crystal, space group, method, remark, result
rhombohedral Y2Pt2SiTe, "R3m, rhombohedral", PBEsol, -, unit cell volume (hexagonal axes) 399.0 Å³; number of formula units Z 3; volume per atom 22.16 Å³
cubic LaZn2, "Fd-3m, cubic", PBE, -, unit cell volume 513.1 Å³; number of formula units Z 8
cubic Y2PtZn, "Fm-3m, cubic", PBEsol, -, unit cell volume 336.8 Å³; number of formula units Z 4
orthorhombic Li4Th3Sn4, "Immm, orthorhombic", r2SCAN, -, unit-cell volume 521.6 Å³; number of atoms in the cell 22; volume per atom 23.71 Å³
orthorhombic MgScTiCSn, "Pmmm, orthorhombic", SOGGA, -, volume of the conventional unit cell 81.99 Å³; number of atoms in the cell 5
hexagonal SrAuBi, "P63/mmc, hexagonal", r2SCAN, -, conventional cell volume (Z = 2) 180.3 Å³
tetragonal Fe6Co2PtNi, "P4mm, tetragonal", MACE-MPA-0 (machine-learned potential), -, volume of the conventional unit cell 122.2 Å³; number of formula units Z 1
hexagonal Zr3CoNi2Al3, "P-62m, hexagonal", SevenNet-0 (machine-learned potential), -, cell volume V 143.9 Å³; number of formula units Z 1
TaNb7C2N2, Pm, r2SCAN, -, unit cell volume 166.3 Å³; number of atoms in the cell 12
trigonal MgZnSSe, "P3m1, trigonal", PET-OMAD-S (machine-learned potential), -, unit cell volume 89.81 Å³; number of formula units Z 1
orthorhombic CdSbS2Cl, "Pnma, orthorhombic", r2SCAN, -, volume of the unit cell (Z = 4) 478.4 Å³
InGa4N2As3, R3m, HSE06, -, volume of the unit cell (hexagonal axes) 569.1 Å³; number of atoms in the cell 30
orthorhombic MnCl2·H2O, "Pnma, orthorhombic", r2SCAN+U+rVV10, -, conventional cell volume 373.0 Å³; number of atoms in the cell 24; volume per atom 15.54 Å³
tetragonal SrCaCr2O4, "I4/mmm, tetragonal", PBE, not the ground state, volume of the conventional unit cell 210.0 Å³; number of atoms in the cell 16
orthorhombic Sr2Pd2Ga, "Immm, orthorhombic", r2SCAN, -, unit-cell volume (Z = 2) 243.4 Å³
tetragonal Rb2TiBr2Cl4, "I4/mmm, tetragonal", MS1, -, unit-cell volume 562.1 Å³; number of formula units Z 2
cubic TlO4F, "F-43m, cubic", r2SCAN, -, cell volume V (Z = 4) 385.2 Å³
SrZrSO6, P312, PBEsol, -, conventional cell volume 116.6 Å³; number of formula units Z 1
Ag2In, Fd-3m, MS-PBEl, -, unit-cell volume 477.2 Å³; number of formula units Z 8
ScAlSi2, P-3m1, OFR2, -, unit cell volume 141.2 Å³; number of atoms in the cell 8
tetragonal RbFeF4, "P4/mmm, tetragonal", PBEsol, -, unit cell volume (6 atoms) 96.73 Å³; volume per atom 16.12 Å³
Li2GeO3, P212121, r2SCAN+D3(BJ), -, unit-cell volume 259.7 Å³; number of formula units Z 4; volume per atom 10.82 Å³
tetragonal Al4PAs2Sb, "I-42m, tetragonal", PBEsol, -, volume of the unit cell 377.8 Å³; number of atoms in the cell 16
orthorhombic Ni2PdS4, "Cmmm, orthorhombic", PBEsol, -, conventional cell volume (Z = 2) 209.6 Å³
orthorhombic Ga2SeS, "Pmn21, orthorhombic", PBE, -, cell volume V 203.5 Å³; number of atoms in the cell 8
monoclinic SrMnZrN3, "P21/m, monoclinic", r2SCAN, doubtful, unit-cell volume 179.1 Å³; number of atoms in the cell 12; volume per atom 14.92 Å³
monoclinic C15H20BrNO3, "P21, monoclinic", r2SCAN+rVV10, -, cell volume (80 atoms) 722.4 Å³; volume per atom 9.030 Å³
Hf3VN4, Pmm2, r2SCAN, -, volume of the unit cell (Z = 1) 87.37 Å³
Rb2CrSn3O9, P63/mmc, PBE+U, -, unit-cell volume (30 atoms) 465.9 Å³
triclinic Al15Ti8IrO40, "P1, triclinic", HSE06, -, volume of the unit cell (Z = 1) 655.4 Å³
MoReC, P63mc, r2SCAN, -, cell volume 71.40 Å³; number of atoms in the cell 6
delafossite CuGaO2, R-3m, PBEsol, -, cell volume (hexagonal axes) 130.7 Å³; number of formula units Z 3